Computed values

Calculations on rhombohedral nickel(II) carbonate (NiCO3) [R-3c, No. 167] with r2SCAN+U yield a ΔE_hull of 0.0 meV per atom and a volumetric mass density of 4.38 g/cm^3. In experiments on NiCO3 (R-3c), the density is 4.388 g/cm³ (gaspeite).
Calculations on SrMg2P2 [P-3m1] with r2SCAN yield a ΔE_hull of 0.0 meV per atom, a cohesive energy (E_coh) of 3.55 eV atom⁻¹ and a volumetric mass density of 2.83 g/cm^3.
With r2SCAN+rVV10, we obtain for rhombohedral RbCuIn2Br8 [R-3, No. 148] a ΔE_hull of 58 meV per atom, a cohesive energy (E_coh) of 2.86 eV atom⁻¹ and a volumetric mass density of 4.54 g/cm^3.
With r2SCAN+U, we obtain for monoclinic Ba2MnRuO6 [C2/m, No. 12] a ΔE_hull of 0.0 meV per atom and a volumetric mass density of 6.56 g/cm^3.